First-principles data

1. Co<sub>3</sub>Ni intermetallic (space group P4/mmm, no. 123): r²SCAN heat of formation 0.0 eV/atom
2. AgHgUBr₆ (silver mercury uranium bromide) (space group P3̄1c): r2SCAN+rVV10 heat of formation -1.0 eV/atom
3. CaPb2O2Br2 (space group C2/m): r2SCAN+rVV10 heat of formation -1.8 eV/atom
4. 6H-Ta<sub>2</sub>Ba<sub>4</sub>O<sub>9</sub> (space group P6<sub>3</sub>/m, no. 176): r²SCAN heat of formation -3.2 eV/atom
5. Mg<sub>4</sub>PbTe<sub>3</sub>Se<sub>2</sub> (space group C2/m, no. 12): HSE06 heat of formation -1.0 eV/atom
6. titanium vanadium indium silicide TiV<sub>3</sub>In<sub>2</sub>Si<sub>2</sub> (space group P3m1, no. 156): r²SCAN heat of formation 0.0 eV/atom
7. Al<sub>2</sub>K<sub>2</sub>Sb<sub>2</sub>O<sub>7</sub> (space group P-3m1, no. 164): r2SCAN0 heat of formation -2.4 eV/atom
8. orthorhombic cesium calcium iodide (space group Pnma, no. 62): r2SCAN+rVV10 heat of formation -1.8 eV/atom
9. calcium yttrium tin carbide CaY<sub>2</sub>SnC (space group P4/mmm, no. 123): PBEsol heat of formation -0.6 eV/atom
10. gallium rhodium oxide Ga<sub>3</sub>RhO<sub>6</sub> (space group R3, no. 146): HSEsol heat of formation -1.8 eV/atom
11. SbH<sub>2</sub>Cl<sub>6</sub> (space group C2/c, no. 15): r2SCAN+rVV10 heat of formation -0.8 eV/atom
12. ordered Hf<sub>0.5</sub>Zr<sub>1.5</sub>Ni<sub>3</sub> (space group Cm, no. 8): r2SCAN+rVV10 heat of formation -0.4 eV/atom
13. ScSbO4 (space group P21/c): r²SCAN heat of formation -2.6 eV/atom
14. MoVGe<sub>3</sub>As (space group Cm, no. 8): MACE-MPA-0 (machine-learned potential) heat of formation -0.1 eV/atom
15. cesium copper hafnium selenide Cs<sub>2</sub>Cu<sub>2</sub>HfSe<sub>4</sub> (space group C222, no. 21): r2SCAN+rVV10 heat of formation -1.2 eV/atom
16. Sc<sub>4</sub>Ag<sub>2</sub>InAl intermetallic (space group R-3m, no. 166): r²SCAN heat of formation -0.4 eV/atom
17. MgHfNiPt intermetallic (space group F-43m, no. 216): r²SCAN heat of formation -0.7 eV/atom
18. Mg<sub>2</sub>Pb<sub>8</sub>TeS<sub>5</sub>Se<sub>4</sub> (space group Amm2, no. 38): PET-OMat-S (machine-learned potential) heat of formation -0.6 eV/atom
19. sodium hafnate (space group C2/c, no. 15): PBEsol (remark: doubtful: two programs disagree under PBEsol) heat of formation -2.6 eV/atom
20. wurtzite cadmium(II) oxide (space group P6<sub>3</sub>mc, no. 186), relaxed from Cmc2_1: SevenNet-0 (machine-learned potential) heat of formation -1.0 eV/atom [experimental value: CdO (fcc, Fm-3m): formation enthalpy -1.338 eV/atom (298 K)]
21. Co4Rh5Pt (space group P-3m1): r²SCAN heat of formation 0.0 eV/atom
22. Al3InN4 (space group P-43m): RPA@r2SCAN heat of formation -1.1 eV/atom
23. ScPd<sub>3</sub> intermetallic (space group Fm-3m, no. 225): r2SCAN+rVV10 heat of formation -0.7 eV/atom
24. vanadium molybdenum nitride VMo<sub>3</sub>N<sub>4</sub> (space group P-3m1, no. 164): PBEsol heat of formation -0.8 eV/atom
25. NbMnIrAl intermetallic (space group F-43m, no. 216): r²SCAN heat of formation -0.5 eV/atom
26. Ni3IrSe8 (space group P-3m1): r2SCAN+rVV10 heat of formation -0.3 eV/atom
27. hafnium zirconium tin carbide HfZrSnC (space group P-3m1, no. 164): r²SCAN heat of formation -0.9 eV/atom
28. Ag₂ZnAlS₄ (silver zinc aluminum sulfide) (space group I4̄): r²SCAN heat of formation -0.7 eV/atom
29. C<sub>6</sub>H<sub>2</sub>F<sub>2</sub>N<sub>2</sub>O (space group P2<sub>1</sub>2<sub>1</sub>2<sub>1</sub>, no. 19): rVV10 heat of formation -0.2 eV/atom
30. In<sub>4</sub>B<sub>4</sub>P<sub>2</sub>Sb<sub>5</sub>As (space group Fmm2, no. 42): PET-OMAD-S (machine-learned potential) heat of formation 0.2 eV/atom
31. strontium indium gallium nitride Sr<sub>2</sub>InGaN (space group P2<sub>1</sub>/m, no. 11): r2SCAN+rVV10 heat of formation -0.7 eV/atom
32. Ta3Mo2Pt (space group P4/mmm): r²SCAN heat of formation -0.3 eV/atom